Simulation summary

r²SCAN run on rock-salt hafnium monocarbide in Fm-3m, (100) surface, outermost layer HfC, subsurface HfC finished: workfunction = 4.16 eV [expt.: work function = 3.26 eV (single crystal, (100) face, emitter tip, from Fowler-Nordheim slope and energy distribution, field emission)]